Computed values

Calculations on Fe5Pt3 [Cmmm] with r²SCAN yield a states at Fermi level with spin-orbit coupling of 0.59 per eV per atom and a cohesive energy with spin-orbit coupling of 5.04 eV/atom.
With r²SCAN, we obtain for RbPtO2 [Cmcm] a hole mass (along c) of 0.50 m_e.